Crystal  Space group  Method  Result
VNiTe  P-3m1, trigonal  r²SCAN+rVV10  electric field gradient Vzz at Ni -1.96 ×10²¹ V/m²; EFG asymmetry (Ni) 0.00; magnitude of the Ni quadrupole coupling constant 7.66 MHz; maximum nickel nuclear quadrupole resonance (NQR) frequency 3.83 MHz; electric field gradient Vzz at V 6.49 ×10²¹ V/m²; EFG asymmetry (V) 0.00
NbLaAsO  P4/nmm, tetragonal  r2SCAN  electric field gradient Vzz at La 2.85 ×10²¹ V/m²; EFG asymmetry (La) 0.00; magnitude of the La quadrupole coupling constant 14.2 MHz; maximum lanthanum nuclear quadrupole resonance (NQR) frequency 3.05 MHz; electric field gradient Vzz at Nb 4.48 ×10²¹ V/m²; EFG asymmetry (Nb) 0.00
SnIr8La3  R3m, rhombohedral  r2SCAN  electric field gradient Vzz at Sn -6.34 ×10²¹ V/m²; EFG asymmetry (Sn) 0.00
CoAgS2  R-3m, rhombohedral  r2SCAN  electric field gradient Vzz at S 3.16 ×10²¹ V/m²; EFG asymmetry (S) 0.00; magnitude of the S quadrupole coupling constant 5.30 MHz; maximum sulfur nuclear quadrupole resonance (NQR) frequency 2.65 MHz